Calculations on B4 ZnO with r²SCAN yield a hole Fröhlich coupling constant of 2.0 and an electron Fröhlich coupling constant of 0.73.
With r²SCAN, we obtain for 3C-SiC (F-43m) a hole Fröhlich coupling constant of 0.52 and an electron Fröhlich coupling constant of 0.30.
With r²SCAN, we obtain for Mg2(BO3)F (Pnma) a hole Fröhlich coupling constant of 12 and an electron Fröhlich coupling constant of 2.3.
With r²SCAN, we obtain for beta-Al2TiO5 (Cmcm) a hole Fröhlich coupling constant of 2.4 and an electron Fröhlich coupling constant of 3.9.